Calculated properties

[r²SCAN] La3InSn6 (Cmmm): calculated band-gap energy = 0.00 eV
[HSE] Cs2SiAs2 (Ibam, orthorhombic): calculated band-gap energy = 1.78 eV